First-principles data

r2SCAN meta-GGA gives orthorhombic Ca2Pd3 (Immm) a product of λ and the phonons' mean square energy in r2SCAN, with any correction for spin-orbit coupling of 32 meV² and a logarithmic mean energy of the phonons that couple in r2SCAN, with any correction for spin-orbit coupling of 11.6 meV.